DFT results

Calculations on YInSe<sub>2</sub> (R3m) with r2SCAN+rVV10 shifted to the HSE06 gap yield a calculated absorption edge offset above E<sub>g</sub> of 1.31 eV, a photon energy at which the direct absorption coefficient reaches 10 μm⁻¹ of 2.38 eV, a direct optical absorption coefficient α at λ = 589 nm of 0.00 per μm and an ideal PCE at 0.5 μm absorber thickness (direct transitions only) of 5.3 %.

With r2SCAN shifted to the HSE06 gap, we obtain for Tl<sub>2</sub>BaRuF<sub>8</sub> (P2/m) a calculated absorption edge offset above E<sub>g</sub> of 0.99 eV, a photon energy at which the direct absorption coefficient reaches 10 μm⁻¹ of 3.86 eV, a direct optical absorption coefficient α at λ = 589 nm of 0.00 per μm and an ideal PCE at 0.5 μm absorber thickness (direct transitions only) of 2.3 %.

With r2SCAN shifted to the HSE06 gap, we obtain for Ag<sub>2</sub>MgO<sub>4</sub> (I4<sub>1</sub>/a) a calculated absorption edge offset above E<sub>g</sub> of 0.19 eV, a photon energy at which the direct absorption coefficient reaches 10 μm⁻¹ of 2.78 eV, a direct optical absorption coefficient α at λ = 589 nm of 0.00 per μm and an ideal PCE at 0.5 μm absorber thickness (direct transitions only) of 11.2 %.

With r2SCAN+U shifted to the HSE06 gap, we obtain for U<sub>2</sub>Cm<sub>3</sub>O<sub>10</sub> (Cm) a calculated absorption edge offset above E<sub>g</sub> of 0.24 eV, a photon energy at which the direct absorption coefficient reaches 10 μm⁻¹ of 2.50 eV, a direct optical absorption coefficient α at λ = 589 nm of 0.00 per μm and an ideal PCE at 0.5 μm absorber thickness (direct transitions only) of 12.9 %.